PBEsol+DMFT run on BaRuO₄F (C2/m) finished: maximum dynamically screened moment of a d shell in the paramagnetic state = 0.553 μ_B, maximum equal-time d-shell moment = 1.721 μ_B
r2SCAN + spin-orbit coupling run on Zn4SeS3 (P-43m), holes finished: peak τ-scaled power factor σS²/τ at 300 K under the constraint abs(S) ≥ 100 μV K⁻¹ = 12 ×10¹⁰ W/(m K² s)
hybrid DFT (HSE06) run on AgAlO₂ (I4̄2d), (110) face, 7.0-Å-thick slab finished: average nearest-neighbor distance = 1.830 angstrom, slab thickness d between the centres of the outermost atoms = 6.191 angstrom, minimum interatomic distance = 1.674 angstrom
r2SCAN + spin-orbit coupling run on YOF (Pnma), n-type carriers finished: S (300 K, doping 1e+18 cm⁻³) = -759 uV/K, S (300 K, doping 1e+19 cm⁻³) = -561 uV/K, S (300 K, doping 1e+20 cm⁻³) = -364 uV/K, S (300 K, doping 1e+21 cm⁻³) = -177 uV/K
r2SCAN+rVV10 run on W₂MnTe₄Se₂ (P3m1) (remark: not the ground state) finished: theoretical bandgap energy = 0.00 eV
DFT (r2SCAN) run on ordered Ba₀.₇₅Sr₀.₂₅MgF₄ (Cm) finished: shear elastic modulus = 34.0 GPa, Young's modulus = 86.8 GPa, Poisson's ratio (μ) = 0.28, D_calc = 4.39 g/cc, inverse volume compressibility = 61.5 GPa, A^U = 0.72
r2SCAN with HSE06 band edges run on BaSi₂O₅ (Pnma), N_O center, 4c lattice site at (0.34, 0.25, 0.04) in reduced coordinates (remark: further charges may be stable) finished: (0/-) charge transition level above the VBM = 2.59 eV, (0/-) charge transition level below the CBM = 4.02 eV
r2SCAN+rVV10 run on R-3m Sb2Te3(0001) on P42/mnm ZnF2(101) finished: work of separation = 0.30 J/m², closest atomic contact across the interface = 3.00 angstrom, interfacial dipole = -0.59 eV
PET-MAD-S 1.6 (machine-learned potential) run on LiAlSe₂ (I4̄2d) finished: formation energy from the elements = -1.27 eV atom⁻¹
PBEsol+DMFT at 600 K with a fixed double counting, paramagnetic run on Fe₂CoNi (P4/mmm), double counting: fixed, bands: pbesol, kelvin: 600 finished: DMFT-calculated electronic gap of the paramagnet = 0.0 eV, largest long-lived local moment along one axis in paramagnetic DMFT = 2.43 μ_B, largest equal-time local moment along one axis in DMFT = 2.69 μ_B
DFT-PBEsol run on BeMn₃Se₄ (R3m) (remark: not the ground state) finished: N(E) within ~0.2 eV of EF = 0.398 states/eV per atom, spin polarization near the Fermi level = -42.68 %, maximum local spin moment = 4.267 μ_B
HISS run on Hg₇InS₆Cl₅ (P1̄), after r2SCAN+rVV10 structural relaxation finished: theoretical minimum direct band gap = 3.00 eV